DFT results

BaGeN2 (space group I-42d) / r2SCAN meta-GGA / effective mass of electrons 1.00 mₑ
Sn2CaN2 (space group R-3m) / r2SCAN+rVV10 / effective mass of electrons 0.96 mₑ
CuBiLa2S5 (space group Pnma) / r2SCAN meta-GGA / effective mass of electrons 1.70 mₑ
SnZrO3 (space group Amm2), +1% biaxial strain in the (010) plane / DFT (PBEsol) / effective mass of electrons 0.37 mₑ
Ba2PuNbO6 (space group C2/m) / r2SCAN meta-GGA / effective mass of electrons 0.63 mₑ
TiHf3S8 (space group R-3m) / r2SCAN+rVV10 / effective mass of electrons 0.76 mₑ
CaBr2·2H2O (space group C2/m) / r2SCAN+rVV10 / effective mass of electrons 0.40 mₑ
C8H6Br4 (space group P-1) / r2SCAN+rVV10 / effective mass of electrons 3.60 mₑ
NiMg6O8 (space group Fm-3m) / r2SCAN+U / effective mass of electrons 1.10 mₑ
Sr6TeS4Se (space group C2/m), at p = 1.5 GPa / DFT (PBEsol) (remark: doubtful) / effective mass of electrons 0.39 mₑ
InGaS3 (space group P61), at 4.5 GPa / SCAN (remark: doubtful) / effective mass of electrons 0.24 mₑ
AlInB2P4 (space group Pmm2) / HLE17 / effective mass of electrons 0.29 mₑ
ZrLiRbSe3 (space group P21/m) / r2SCAN+rVV10 / effective mass of electrons 0.92 mₑ
Ge9Si (space group I-4) / DFT-LDA / effective mass of electrons 0.12 mₑ
Fr2B2S5 (space group Cmcm) / r2SCAN+rVV10 / effective mass of electrons 1.90 mₑ
Ti3La2BaO10 (space group Cmcm) / r2SCAN meta-GGA / effective mass of electrons 0.73 mₑ
SnO (space group Pca21) / r2SCAN+rVV10 / effective mass of electrons 0.48 mₑ
In3AlAsSb3 (space group Cm) / HSE06 hybrid DFT / effective mass of electrons 0.04 mₑ
TlScGeI6 (space group P312) / DFT-LDA (remark: doubtful) / effective mass of electrons 1.81 mₑ
SiC (space group Pbca), carriers: both / HSE06 with spin-orbit coupling where it matters, over all directions / effective mass of electrons 0.41 mₑ [observed: SiC (α, P63mc): electron mass = 0.6 m_e (averaged effective mass)]
CdZnC2N4 (space group R-3m), 1/1 superlattice / DFT-LDA / effective mass of electrons 0.65 mₑ
InAuTe2 (space group P-1) / r2SCAN+rVV10 / effective mass of electrons 0.22 mₑ
VNbO5 (space group P4/nmm) / TPSS (remark: doubtful) / effective mass of electrons 0.95 mₑ
double perovskite RuLuSr2O6 / r2SCAN meta-GGA / effective mass of electrons 0.92 mₑ